First-principles data

Calculations on Os$_2$PrB$_2$ [#70] with r²SCAN yield a C$_V$ at 50 K of 30.0 J/(mol K), a C$_V$ at 100 K of 58.5 J/(mol K), a C$_V$ at 200 K of 86.0 J/(mol K), a C$_V$ at 298 K of 101.0 J/(mol K), a C$_V$ at 600 K of 117.0 J/(mol K) and a C$_V$ at 1000 K of 122.0 J/(mol K).
With PBEsol+DMFT, we obtain for AgNi [Pm-3m] a γ of 28.02 mJ/(mol K²).